Calculated properties

r2SCAN meta-GGA gives LaPd₂GaSi (space group P4/nmm) a La-5d N(EF) per eV per La atom of 0.95, a La-4f N(EF) per eV per La atom of 0.094, a Pd-4d N(EF) per eV per Pd atom of 0.31, a Ga-4s N(EF) per eV per Ga atom of 0.032, a Ga-4p N(EF) per eV per Ga atom of 0.63 and a Si-3p N(EF) per eV per Si atom of 0.67.

r2SCAN meta-GGA gives ZrMnFeP₂ (space group I4̄m2) a Zr-4d N(EF) per eV per Zr atom of 0.59, a Mn-3d N(EF) per eV per Mn atom of 0.93, a Fe-3d N(EF) per eV per Fe atom of 0.77 and a P-3p N(EF) per eV per P atom of 0.066.

r2SCAN meta-GGA gives ZrTa2B6 (space group P6/mmm) a Zr-4d N(EF) per eV per Zr atom of 0.34, a Ta-5d N(EF) per eV per Ta atom of 0.58 and a B-2p N(EF) per eV per B atom of 0.090.

r2SCAN meta-GGA predicts that V₄AuC₂S (space group P6̄m2) has a V-3d N(EF) per eV per V atom of 1.21, an Au-5d N(EF) per eV per Au atom of 0.29, a C-2p N(EF) per eV per C atom of 0.072 and a S-3p N(EF) per eV per S atom of 0.11.

r2SCAN meta-GGA gives Y₃Al₅ (space group Cmcm) an Y-4d N(EF) per eV per Y atom of 0.81 and an Al-3p N(EF) per eV per Al atom of 0.30.

r2SCAN meta-GGA predicts that Mg3ZnGa (space group P1) has a Zn-3d N(EF) per eV per Zn atom of 0.007, a Ga-4s N(EF) per eV per Ga atom of 0.069 and a Ga-4p N(EF) per eV per Ga atom of 0.53.

r2SCAN meta-GGA predicts that Cu₂MnS₃ (space group C2/m) has a Cu-3d N(EF) per eV per Cu atom of 0.35, a Mn-3d N(EF) per eV per Mn atom of 0.25 and a S-3p N(EF) per eV per S atom of 0.47.

r2SCAN meta-GGA gives NbPdAu (space group Pnma) a Nb-4d N(EF) per eV per Nb atom of 0.94, a Pd-4d N(EF) per eV per Pd atom of 0.24 and an Au-5d N(EF) per eV per Au atom of 0.11.

r²SCAN+rVV10 gives La₈Ir₃PdTe₄ (space group R3̄m) a La-5d N(EF) per eV per La atom of 1.01, a La-4f N(EF) per eV per La atom of 0.097, an Ir-5d N(EF) per eV per Ir atom of 0.11, a Pd-4d N(EF) per eV per Pd atom of 0.055, a Te-5s N(EF) per eV per Te atom of 0.015 and a Te-5p N(EF) per eV per Te atom of 0.23.

r²SCAN+U gives Ag₂BiCuF₈ (space group P1̄) an Ag-4d N(EF) per eV per Ag atom of 1.53, a Bi-6s N(EF) per eV per Bi atom of 0.019, a Bi-6p N(EF) per eV per Bi atom of 0.026, a Cu-3d N(EF) per eV per Cu atom of 0.019 and a F-2p N(EF) per eV per F atom of 0.16.

r2SCAN meta-GGA predicts that Pd5Si (space group Cmcm) has a Pd-4d N(EF) per eV per Pd atom of 0.55 and a Si-3p N(EF) per eV per Si atom of 0.24.

r2SCAN meta-GGA predicts that Sc₂Au₆Zn (space group P4₂/mnm) has a Sc-3d N(EF) per eV per Sc atom of 0.76, an Au-5d N(EF) per eV per Au atom of 0.066 and a Zn-3d N(EF) per eV per Zn atom of 0.005.